DFT results

crystal  space group  functional  unit cell volume (Z = 4) [Å³]  volume per atom [Å³]
AlCoMnTa  F-43m  MACE-MPA-0 (machine-learned potential)  209.6  13.10